Calculated properties

Crystal & Space group & Functional & Remark & Result & measured \\
\hline
ZnS & P6₃mc & hybrid DFT (HSE06) & - & electronic permittivity 5.14; refractive index 2.27; birefringence 0.002; reflectance below the gap 0.150; electronic polarisability 5.42 Å³ per formula unit & ZnS (phase not stated): electronic permittivity = 5.13 (single crystal, square of refractive index extrapolated to long wavelength, prism refraction), refractive index = 2.36 (Ag-activated scintillator); ZnS (wurtzite, P63mc): size of the birefringence = 0.02 \\
BeSb2 & C2/c & r2SCAN and r2SCAN+rVV10 & - & electronic permittivity 14.9; ionic permittivity 0.12; refractive index 3.86; birefringence 0.074; reflectance below the gap 0.347; electronic polarisability 15.2 Å³ per formula unit & - \\
Ca₂TiO₄ & P4₁22 & r2SCANh & - & electronic permittivity 3.72; lowest optical vibration at Γ 92 cm⁻¹; highest vibration at Γ, with the longitudinal shift 712 cm⁻¹ & - \\
K₃ReO₂(CN)₄ & P1̄ & hybrid DFT (HSE06) & - & electronic permittivity 2.44; refractive index 1.56; birefringence 0.095; reflectance below the gap 0.048; electronic polarisability 20.7 Å³ per formula unit & - \\
Ni₂MnF₆ & P3̄1m & r2SCAN+U and HSE06 & - & electronic permittivity 2.42; ionic permittivity 3.48; refractive index 1.56; birefringence 0.034; reflectance below the gap 0.047; electronic polarisability 8.06 Å³ per formula unit & - \\
LiBeAs & P4/nmm & hybrid DFT (HSE06) & - & electronic permittivity 8.15; refractive index 2.85; birefringence 0.312; reflectance below the gap 0.231; electronic polarisability 7.28 Å³ per formula unit & - \\
ZnBeO2 & I-42d & DFT (r2SCAN) & - & electronic permittivity 3.57; ionic permittivity 4.85; refractive index 1.89; birefringence 0.019; reflectance below the gap 0.095; electronic polarisability 3.95 Å³ per formula unit & - \\
La₃TiO₆ & Cmc2₁ & r2SCAN+U and HSE06 & has imaginary modes & electronic permittivity 4.21; refractive index 2.05; birefringence 0.075; reflectance below the gap 0.119; electronic polarisability 19.9 Å³ per formula unit; highest polar longitudinal frequency 665 cm-1 & - \\
Sr₂CoO₃Cl & P2₁/m & hybrid DFT (HSE06) & - & electronic permittivity 4.24; refractive index 2.06; birefringence 0.168; reflectance below the gap 0.120; electronic polarisability 13.6 Å³ per formula unit & - \\
KZn₂(HPO₄)(PO₄) & P1̄ & DFT (r2SCAN) & - & electronic permittivity 2.37; ionic permittivity 3.13; refractive index 1.54; birefringence 0.028; reflectance below the gap 0.045; electronic polarisability 14.9 Å³ per formula unit & - \\
Sn₃GeS₄ & R3 & r2SCANh & - & electronic permittivity 9.21; lowest optical vibration at Γ 35 cm⁻¹; highest vibration at Γ, with the longitudinal shift 312 cm⁻¹ & - \\
InGaTeSe & P3m1 & r2SCAN and r2SCAN+rVV10 & - & electronic permittivity 9.28; ionic permittivity 2.74; refractive index 3.05; birefringence 0.083; reflectance below the gap 0.256; electronic polarisability 20.9 Å³ per formula unit & - \\
ZnInON & Pmc21 & hybrid DFT (HSE06) & - & electronic permittivity 5.39; refractive index 2.32; birefringence 0.033; reflectance below the gap 0.158; electronic polarisability 7.84 Å³ per formula unit & - \\
brannerite-type ZnV₂O₆ & C2/m & DFT (r2SCAN) & - & electronic permittivity 5.31; ionic permittivity 13.6; refractive index 2.30; birefringence 0.269; reflectance below the gap 0.156; electronic polarisability 14.1 Å³ per formula unit & - \\
Zn₃In₂Te₆ & R3 & r2SCAN and r2SCAN+rVV10 & - & electronic permittivity 8.37; ionic permittivity 2.98; refractive index 2.89; birefringence 0.011; reflectance below the gap 0.237; electronic polarisability 58.8 Å³ per formula unit & - \\
K2Pt(CN)6 & P-31m & hybrid DFT (HSE06) & - & electronic permittivity 2.17; refractive index 1.47; birefringence 0.015; reflectance below the gap 0.037; electronic polarisability 21.5 Å³ per formula unit & K2Pt(CN)6 (phase not stated): refractive index = 1.491 (single crystal, least principal value) \\
SnNbMoO6 & P42nm & hybrid DFT (HSE06) & - & electronic permittivity 5.45; refractive index 2.34; birefringence 0.162; reflectance below the gap 0.160; electronic polarisability 15.5 Å³ per formula unit & - \\
Ba₃ThSe₇ & Imm2 & r2SCAN and r2SCAN+rVV10 & - & electronic permittivity 5.92; ionic permittivity 6.08; refractive index 2.43; birefringence 0.059; reflectance below the gap 0.174; electronic polarisability 51.4 Å³ per formula unit & - \\
Cs₂C₂O₄ & P2₁/c & DFT (r2SCAN) & - & electronic permittivity 2.45; ionic permittivity 3.99; refractive index 1.57; birefringence 0.031; reflectance below the gap 0.049; electronic polarisability 12.1 Å³ per formula unit & - \\
Na3CuO2 & Ibam & DFT (r2SCAN) & - & electronic permittivity 3.55; lowest optical vibration at Γ 104 cm⁻¹; highest vibration at Γ, with the longitudinal shift 598 cm⁻¹; lowest polar vibration 118 cm⁻¹; static birefringence 0.0533 & - \\
BaCaTa₂O₇ & Immm & DFT (r2SCAN) & - & electronic permittivity 4.27; ionic permittivity 41.4; refractive index 2.07; birefringence 0.052; reflectance below the gap 0.121; electronic polarisability 19.3 Å³ per formula unit & - \\
CsTeF₅ & Pnma & hybrid DFT (HSE06) & - & electronic permittivity 2.16; refractive index 1.47; birefringence 0.073; reflectance below the gap 0.036; electronic polarisability 9.32 Å³ per formula unit & - \\
CsBa₂SnS₄Cl & I4/mcm & r2SCAN and r2SCAN+rVV10 & - & electronic permittivity 4.28; ionic permittivity 5.60; refractive index 2.07; birefringence 0.137; reflectance below the gap 0.121; electronic polarisability 33.6 Å³ per formula unit & - \\
Ba₄TeSeS₂ & P2/m & hybrid DFT (HSE06) & - & electronic permittivity 4.68; refractive index 2.16; birefringence 0.009; reflectance below the gap 0.135; electronic polarisability 37.9 Å³ per formula unit & - \\
HgCdS₂ & I4̄2d & hybrid DFT (HSE06) & - & electronic permittivity 6.32; refractive index 2.51; birefringence 0.010; reflectance below the gap 0.186; electronic polarisability 15.5 Å³ per formula unit & - \\
Ba₃B₂N₄ & P2₁2₁2₁ & hybrid DFT (HSE06) & - & electronic permittivity 4.01; refractive index 2.00; birefringence 0.128; reflectance below the gap 0.111; electronic polarisability 20.8 Å³ per formula unit & - \\
Ca₃Ti₂O₇ & Cmcm & hybrid DFT (HSE06) & - & electronic permittivity 4.48; refractive index 2.12; birefringence 0.033; reflectance below the gap 0.128; electronic polarisability 18.3 Å³ per formula unit & Ca3Ti2O7 (Cmc21): refractive index = 2.16 (at 589 nm, along c) \\
KPb2(CO3)2F & P63/mmc & r2SCAN and r2SCAN+rVV10 & - & electronic permittivity 3.60; ionic permittivity 26.9; refractive index 1.90; birefringence 0.272; reflectance below the gap 0.096; electronic polarisability 18.3 Å³ per formula unit & - \\
BaAu₂GeSeS₃ & P1 & r2SCAN and r2SCAN+rVV10 & - & electronic permittivity 6.52; ionic permittivity 5.48; refractive index 2.55; birefringence 0.281; reflectance below the gap 0.191; electronic polarisability 31.4 Å³ per formula unit & - \\
Zr₉VO₂₀ & P1 & r2SCAN+U and HSE06 & - & electronic permittivity 4.66; ionic permittivity 17.0; refractive index 2.16; birefringence 0.132; reflectance below the gap 0.135; electronic polarisability 45.7 Å³ per formula unit & - \\
B₂S₃ & P2₁/c & hybrid DFT (HSE06) & - & electronic permittivity 4.28; refractive index 2.07; birefringence 0.619; reflectance below the gap 0.121; electronic polarisability 12.3 Å³ per formula unit & - \\
ZnAlON & Pmc21 & DFT (r2SCAN) & - & electronic permittivity 4.20; ionic permittivity 4.88; refractive index 2.05; birefringence 0.012; reflectance below the gap 0.118; electronic polarisability 5.47 Å³ per formula unit & - \\